Simulation summary

According to r2SCAN with HSE06 band edges, P_Si in Nd4Na5Si4O16F (I-4) has a number of singly occupied orbitals in the +1 charge state of 0.00, a number of singly occupied orbitals in the 0 charge state of 1 and a number of singly occupied orbitals in the -1 charge state of 0.00.

At the r2SCAN+rVV10 level, Al2O3-Lu2O3-SiO2 glass (29.7 mol% Lu2O3 and 19.8 mol% SiO2, balance Al2O3) (remark: a learned potential made the glass) shows a density d of 5.29 g/cm3.

According to GAM, V_S× (site 3 of 3) in ReMo3S6Te2 (Pmm2) (24-atom host supercell) has an electronic density of states near the Fermi level (within about 0.4 eV) of 0.351 states/eV per atom.

According to r2SCAN, Nb2V3Ge (R-3m) has a 450 nm reflectance of 54 %, a 550 nm reflectance of 61 %, a 633 nm reflectance of 62 % and a 650 nm reflectance of 61 %.

At the r2SCANh level, K3NbO9As2 (Pnma) shows an E_form of -2.07 eV atom⁻¹.

At the r2SCAN level, Zn5NbHf4 (P4/mmm) shows a N(EF) of 0.22 per eV per atom.

At the r2SCAN level, Ge3(PO4)F3 (P1) shows a K0 of 13 GPa.

At the r2SCAN level, V2Se3 (C2/c) shows a site-projected magnetic moment of V of 1.92 μ_B.

At the HSE06 level, SnSi4 (C2/m) shows a calculated smallest direct gap of 0.954 eV.

At the r2SCAN+rVV10 level, U2MgK2Te6 (C2/m) shows an occupied Te 5s band center relative to the Fermi level of -10.56 eV, an electron occupation of the 5p subshell per tellurium atom of 4.6 and an occupied Te 5p band center relative to the Fermi level of -2.14 eV.

According to r2SCAN with HSE06 band edges, V on Zn's site in Zn4V2O9 (P21) (site 2a at 0.28 0.7 0.39) has a zero-phonon line energy E_ZPL for capture of an electron by the defect with charge +3 of 2.10 eV, a structural relaxation energy after a defect of charge +3 captures an electron of 0.73 eV, an avg. phonon energy (e⁻ capture at q = +3) of 65 meV, a lower-bound estimate of the Huang–Rhys parameter S for electron trapping in charge state +3 of 11.2, a classical ΔEb for nonradiative electron capture at charge +3 of 0.64 eV and an emission peak energy for radiative electron capture in charge state +3 of 1.37 eV.

At the LDA level, Rh substituting for Ge (site 2 of 2) in Ge3N4 (P31c) (1 in 12) shows a calculated gap between the highest occupied and lowest unoccupied levels of 0.262 eV.

At the HSE06 level, K5OsO6 (C2/m) shows a calculated energy band gap of 1.46 eV.

At the r2SCAN+rVV10 level, CuSbS3 (R-3) (T = 300 K) shows a median speed of heat-carrying phonons along the highest-κ direction of 2.8 km/s and a median lifetime of the phonons responsible for heat conduction along the easiest heat-flow direction of 35 ps.

At the r2SCAN level, Ir3Ge4 (Pnma) shows a calculated energy band gap of 0.00 eV.

According to r2SCAN, antifluorite Na2O has an E_form of -1.36 eV atom⁻¹. Experiment gives it a formation enthalpy of -99.4 kcal/mol (anti-fluorite, 298 K).